DFT results

r²SCAN with independent particles and G0W0's gap, at long wavelengths gives Mg3P2 (P-3m1) a long-wave birefringence by independent particles of 0.095 and a long-wave refractive index by independent particles of 2.76.
r²SCAN+D4 with independent particles and HSE06's gap, at long wavelengths gives Ge6S7 (Cmcm) a long-wave birefringence by independent particles of 0.399 and a long-wave refractive index by independent particles of 2.65.
an independent-particle absorption spectrum (r²SCAN+rVV10, shifted to HSE06's gap) gives K5Se3 (I4/m) a long-wave birefringence by independent particles of 0.129, a long-wave refractive index by independent particles of 1.93, an electronic permittivity by independent particles of 3.74, a limiting solar efficiency of a film 100 nm thick of 2.1 % and a calculated height of the onset of absorption above the band gap of 2.01 eV.